| Compound | Symmetry | Theory | Remark | Result |
|---|---|---|---|---|
| SnGeS3 | P21/c | r²SCAN+rVV10 | - | cell volume V 490.0 Å³; number of atoms in the cell 20 |
| Pb₄NdTe₅ | R3̄m | r²SCAN+rVV10 | - | unit cell volume (hexagonal axes) 1035 Å³; number of formula units Z 3 |
| Nb₈Sn | I4/mmm | PBEsol | - | cell volume (18 atoms) 322.9 Å³ |
| RhSeSO₈ | Cm | MACE-MPA-0+D3(BJ) (machine-learned potential) | doubtful: it relaxed to a cell whose proportions differ from the given one's by over 8% | unit cell volume (22 atoms) 332.5 Å³ |
| Fe₇Pt₈Ni | Cmmm | EAM (force field) | - | unit cell volume 409.9 Å³; number of atoms in the cell 32; volume per atom 12.81 Å³ |
| BaSrMgS₂I₂ | Cmmm | PET-OMat-S (machine-learned potential) | - | unit cell volume 879.3 Å³; number of formula units Z 4 |
| Cs2K2BeP2 | R-3m | LAK | - | conventional cell volume (hexagonal axes) 773.6 Å³; number of formula units Z 3; volume per atom 36.84 Å³ |
| TaI2Br3 | Pmmn | rev-vdW-DF2 | - | unit cell volume 483.1 Å³; number of atoms in the cell 12; volume per atom 40.26 Å³ |
| Cs₂HgInBr₆ | Fm3̄m | r2SCAN | - | volume of the conventional unit cell 1434 Å³; number of formula units Z 4; volume per atom 35.84 Å³ |
| Sc₆W₃Sn₂C₆ | P3̄1m | r2SCAN | - | volume of the unit cell 260.4 Å³; number of atoms in the cell 17 |
| SrAcOsO₆ | P3̄1c | r2SCAN | - | cell volume (18 atoms) 279.2 Å³; volume per atom 15.51 Å³ |
| InGaTe3 | R3m | r²SCAN+D3(BJ) | - | volume of the unit cell (hexagonal axes) 427.9 Å³; number of atoms in the cell 15; volume per atom 28.53 Å³ |
| BeCu₂I₄ | I4̄2m | LDA | - | volume of the unit cell (Z = 2) 379.9 Å³ |
| sulfur | P2₁/c | rev-vdW-DF2 | - | volume of the unit cell (36 atoms) 895.6 Å³; volume per atom 24.88 Å³ |
| Na₃SbAs₂Cl₂ | Fmm2 | LDA | - | volume of the unit cell 725.1 Å³; number of atoms in the cell 32 |
| Mg₁₆Cd₇SnSe₈S₁₆ | Pm | HSEsol | - | volume of the unit cell 1168 Å³; number of formula units Z 1; volume per atom 24.34 Å³ |
| Mg₁₁Zn(NO₃)₂(OH)₁₄F₈ | P1 | r²SCAN+rVV10 | - | unit-cell volume 544.3 Å³; number of formula units Z 1 |
| Cs2CdO2 | I4/mmm | PBEsol+D3 | - | unit cell volume (10 atoms) 257.3 Å³ |
| Na6NiSi2 | P-3m1 | r2SCAN | - | unit cell volume (Z = 2) 533.2 Å³; volume per atom 29.62 Å³ |
| KLaZr₂O₆ | P4/mmm | HSE06 | - | conventional cell volume (Z = 1) 140.1 Å³ |
| Ag₂Cu₇ | I4/mmm | MEAM (force field) | doubtful: it relaxed to a cell whose proportions differ from the given one's by over 8% | volume of the unit cell (Z = 2) 232.7 Å³ |
| Hf₂Cu₂Si₂AsP | P4mm | AM05 | - | conventional cell volume (8 atoms) 119.5 Å³ |
| InAl2B5N8 | P3m1 | r²SCAN+D3(BJ) | - | volume of the conventional unit cell (16 atoms) 175.5 Å³ |
| PbBeZn₂Te₄ | P3m1 | PBEsol | - | unit cell volume (8 atoms) 237.1 Å³; volume per atom 29.64 Å³ |